Calculated properties

[r²SCAN] Cs8AlO4 (Ibam): total magnetic moment per atom = 0.0 μ_B/atom
[GGA-PBEsol] rhombohedral SrNiMnZn (No. 160): total magnetic moment per atom = 0.8 μ_B/atom